When CaLaCuZn (F-43m) is calculated with r²SCAN, the Zn 3d orbital occupancy per atom is 10 and the centre of gravity of the occupied Zn 3d states with respect to the Fermi energy is -7.24 eV. We ran r²SCAN on La2Ag3Al (Cm) and found that its formation energy is -0.35 eV atom⁻¹. We ran HSE06 on a gallium vacancy complexed with carbon incorporated on the nitrogen sublattice in GaN (remark: C_N–v_Ga can rearrange into a lower defect) and found that its total magnetic moment in charge state -3 is 1 μB. When Mg2Ni6B (Fm-3m) is calculated with r²SCAN, the unscreened Drude plasma energy is 3.01 eV, the energy of the lowest-lying plasmon is 16.32 eV, the LSPR quality factor −ε′/ε″ (λ = 633 nm) is 0.39, the αs (opaque sample) is 37 %, the T_lum (film thickness 10 nm) is 29 % and the absorptive part ε2 of the interband dielectric function averaged from 800 to 2500 nm is 55. We ran r2SCAN+rVV10 on C4H6FO6Tb (C2/m) (remark: has imaginary modes; without LO-TO splitting) and found that its highest-frequency Γ mode without LO–TO splitting is 3521 1/cm. When Ta8Rh (I4/mmm) is calculated with r²SCAN, the ωp is 5.1 eV, the rms Fermi velocity is 0.48 ×10⁶ m/s, the Fermi-level density of states g(EF) summed over spin is 0.77 per eV per atom, the electron–phonon mass-enhancement parameter λ is 0.53, the transport EPC parameter is 0.52 and the phonon energy at which the cumulative transport electron-phonon coupling reaches half its total is 15 meV. When As substituting for Si at the Si(001)/SiO2 interface (abrupt model) (1.69×10¹⁴ per cm²) is calculated with HSE06 (remark: an idealized interface; this method failed its lab check), the E(impurity at interface) − E(impurity in bulk Si) is -0.01 eV. We ran r²SCAN on SrSi6 (Cmcm) and found that its bulk modulus is 81 GPa. When γ′-Ni3Al (Pm-3m) is calculated with SevenNet-l3i5 (machine-learned potential), the lowest optical-branch frequency at the BZ center (negative for an imaginary mode) is 189.2 1/cm. We ran r²SCAN on a (001)-oriented surface of high-temperature V3O5 (C2/c) (terminated by O over V and O) and found that its surface energy γ̄ (mean of top and bottom surfaces) is 1.33 J m-2 and its mean direction-averaged surface stress (tensile positive) is -0.1 N/m. When SrRuAl11 (C2/m) is calculated with r²SCAN, the mean Bader atomic volume of strontium is 17.8 Å3, the mean Bader atomic volume of ruthenium is 34.3 Å3 and the mean Bader atomic volume of aluminum is 15.6 Å3. We ran HSE06 on Na2ZrSiO5 (P21/c) and found that its calculated band gap is 5.74 eV.